Computed values

IrSiS (P2_1/c)
functional: r²SCAN + spin-orbit coupling
remark: The undoped crystal's own electrons and holes change the coefficient by 10 μV/K or more up to 10¹⁸ per cm³ at 900 K, and the second set's often at heavier doping and lower temperature too. Those values hang on the gap, and on giving electrons and holes the same relaxation time. r2SCAN usually makes a gap too narrow. HSE06 gives these bands a gap of 1.75 eV
intrinsic Seebeck coefficient along the direction of highest electrical conductivity at 600 K: 85 uV/K
intrinsic Seebeck coefficient along the direction of highest electrical conductivity at 900 K: 25 uV/K
intrinsic Seebeck coefficient along the second most conductive axis at 600 K: 427 uV/K
intrinsic Seebeck coefficient along the second most conductive axis at 900 K: 418 uV/K
Seebeck coefficient S of the undoped material at 600 K along the principal axis of lowest conductivity: 648 uV/K
Seebeck coefficient S of the undoped material at 900 K along the principal axis of lowest conductivity: 354 uV/K

CaLaCo4Ge4 (P4/mmm)
functional: DFT (r2SCAN)
average volume per atom: 16.8 Å³ per atom

RbBeBr3 (C2/m)
functional: r²SCAN+rVV10 shifted to the HSE06 gap
refractive index extrapolated to infinite wavelength: 1.75
ε∞: 3.05
RI at 589 nm: 1.77
optical anisotropy Δn in the long-wavelength limit: 0.026
optical birefringence at 589 nm: 0.028
Vd: 41

Zr2NiAu3Al2 (P3m1)
functional: DFT (r2SCAN)
volume-normalized absorption cross section of a small nanosphere in water (400–700 nm): 11 μm²/μm³
volume-normalized absorption cross section of a small nanosphere in water (700–1350 nm): 5.5 μm²/μm³

Sr2CuO3 (Immm), T = 300 K
functional: DFT (r2SCAN)
κL,a: 7.5 W/m·K
phonon thermal conductivity along b: 10 W/m·K
κ_lat (c axis): 8.8 W/m·K

Cd4S3Te (Cmmm)
functional: DFT (r2SCAN)
enthalpy of formation: -0.60 eV atom⁻¹

Hf3ZrN4 (P6_3/mmc)
functional: DFT (r2SCAN)
DOS at the Fermi level: 0.21 per eV per atom

Rb2CuVSe4 (Fddd)
functional: r²SCAN+rVV10 shifted to the HSE06 gap
refractive index na at 589 nm: 3.15
RI at 589 nm (along b): 2.84
refractive index along the c axis at 589 nm: 2.65